Simulation summary

AM05 run on ordered Zn₀.₇₅Cd₀.₂₅ (I4/mmm) finished: cell volume = 123.5 Å³, number of atoms in the cell = 8
LDA run on TaYP₂Cl₂ (P-6m2) finished: unit cell volume = 114.1 Å³, number of formula units Z = 1, volume per atom = 19.02 Å³
r²SCAN+U run on MnPO₄F (P-1) finished: unit cell volume = 156.1 Å³, number of formula units Z = 2
PBEsol run on Al₃ScGe₂Se₂ (I4/mmm) finished: volume of the conventional unit cell (Z = 2) = 310.9 Å³
r2SCAN run on IrScO₄ (P2₁/c) finished: volume of the unit cell (Z = 4) = 266.8 Å³
PBEsol run on BiPTa₂O₄S₄ (Cm) finished: unit cell volume (Z = 2) = 454.2 Å³
r2SCAN run on α-molybdenum ditelluride finished: unit cell volume = 162.1 Å³, number of atoms in the cell = 6, volume per atom = 27.01 Å³
HSE06 run on PbLa₆O₂₀P₄ (P-1) finished: conventional cell volume = 439.3 Å³, number of formula units Z = 1
r2SCAN run on Na2CuIn3 (Cm) finished: volume of the conventional unit cell (Z = 2) = 292.3 Å³, volume per atom = 24.36 Å³
PBEsol run on NbFePb₂O₆ (P4/mmm) finished: unit-cell volume (Z = 1) = 123.6 Å³, volume per atom = 12.36 Å³
PET-MAD-S 1.6 (machine-learned potential) run on Hg₂SnCdS₄ (Pmmm) finished: unit cell volume (Z = 1) = 172.9 Å³
PBEsol run on Cs2AgAsBr6 (Fm-3m) finished: unit cell volume (Z = 4) = 1261 Å³, volume per atom = 31.54 Å³